- diamond cubic silicon, interstitial N (N_i): r²SCAN with HSE06 band edges emission FWHM at 300 K for electron capture in charge state +1 0.29 eV
- barium zincate (P3121, trigonal), missing Zn atom (VZn): r²SCAN with HSE06 band edges (remark: further charges may be stable) emission FWHM at 300 K for electron capture in charge state -1 0.54 eV
- Tm3B5O12 (Pmna, orthorhombic), Be-for-B substitution (BeB), atomic position 8i: 0.2, 0.47, 0.15: r²SCAN with HSE06 band edges (remark: further charges may be stable) emission FWHM at 300 K for electron capture in charge state 0 0.81 eV
- ordered Hf0.75Zr0.25S2 (R-3m, rhombohedral), Zr interstitial (Zr_i): r²SCAN+rVV10 with HSE06 band edges (remark: further charges may be stable) free-to-bound emission linewidth at 300 K (hole capture in charge state +3) 0.34 eV
- La6WO12 (R-3, rhombohedral), Co-for-W substitution (CoW): r²SCAN with HSE06 band edges (remark: further charges may be stable) emission FWHM at 300 K for electron capture in charge state -1 0.50 eV
- BiInS3 (P21/m, monoclinic), missing Bi atom (VBi): r²SCAN+rVV10 with HSE06 band edges emission FWHM at 300 K for electron capture in charge state +2 0.42 eV
- half-Heusler TiCoSb (F-43m), C on Sb's site: r²SCAN with HSE06 band edges emission FWHM at 300 K for electron capture in charge state 0 0.33 eV
- 2H-tin disulfide, Sn interstitial (Sn_i): DD-RSH-CAM (remark: further charges may be stable) emission FWHM at 300 K for electron capture in charge state +3 0.30 eV
- BiMg2O2(PO4) (Pnma), Mg vacancy, site 4c at 0.41 0.25 0.8: r²SCAN with HSE06 band edges (remark: further charges may be stable) emission FWHM at 300 K for electron capture in charge state -1 0.65 eV
- Mg2ZnSe2S (Cmc21), Ni on Mg's site: r²SCAN with HSE06 band edges free-to-bound emission linewidth at 300 K (hole capture in charge state -1) 0.29 eV
- Li2W2O7 (P-1), Nb on W's site, site 2i at 0.19 0.95 0.84: r²SCAN with HSE06 band edges emission FWHM at 300 K for electron capture in charge state 0 0.75 eV
- 3C-SiC (F-43m), Sc on Si's site: r²SCAN with HSE06 band edges (remark: further charges may be stable) emission FWHM at 300 K for electron capture in charge state 0 0.42 eV